DFT results

crystal & symmetry & method & result \\
\hline
GeO$_{2}$ & C222$_{1}$ & GGA-PBE & cell volume V (Z = 8) 407.5 Å³ \\
SnSi$_{7}$Ge$_{8}$ & F$\bar{4}$3m & DFT-LDA & cell volume V 1380 Å³; number of formula units Z 4 \\
Ti$_{2}$Nb$_{2}$FeAl$_{7}$ & Imm2 & PET-OMat-S (machine-learned potential) & cell volume V (Z = 2) 376.3 Å³ \\
CaCuMg$_{14}$O$_{16}$ & P4/mmm & r2SCAN meta-GGA & cell volume V 308.2 Å³; number of atoms in the cell 32 \\
LiCaP$_{7}$ & P2$_{1}$3 & r2SCANh & cell volume V (Z = 4) 861.1 Å³; volume per atom 23.92 Å³ \\
Ca$_{2}$Fe$_{3}$Sb$_{2}$O$_{12}$ & C2/m & r2SCAN+U & cell volume V 495.1 Å³; number of formula units Z 2 \\
Y$_{2}$RaO$_{2}$ & I4/mmm, #139 & r2SCAN+rVV10 & cell volume V (Z = 2) 293.1 Å³ \\
Fr$_{2}$AsCl$_{5}$ & I4mm & GGA-PBEsol & cell volume V 565.9 Å³; number of formula units Z 2 \\
Fe$_{2}$Pd & I4/mmm & MACE-MPA-0 (machine-learned potential) & cell volume V (Z = 2) 80.61 Å³ \\
Mn$_{3}$In$_{3}$HfSbO$_{12}$ & R3 & r2SCAN+U & cell volume V (hexagonal axes, Z = 3) 764.4 Å³ \\
filled skutterudite CeRu4Sb12 & - & r2SCAN meta-GGA & cell volume V (Z = 2) 811.6 Å³ \\
Na2SrPuO4 & P2/m & r2SCAN meta-GGA & cell volume V (Z = 1) 119.9 Å³ \\
TaTiC$_{2}$ & Pmmn & DFT-LDA & cell volume V (8 atoms) 81.99 Å³; volume per atom 10.25 Å³ \\
Y$_{3}$CuO & Cmcm & r2SCAN meta-GGA & cell volume V (20 atoms) 407.6 Å³ \\
diamond-cubic Ge & - & GGA-PBEsol & cell volume V (8 atoms) 182.8 Å³; volume per atom 22.85 Å³ \\
K$_{2}$CaCl$_{4}$ & C2/m & DFT-LDA & cell volume V 360.6 Å³; number of formula units Z 2; volume per atom 25.76 Å³ \\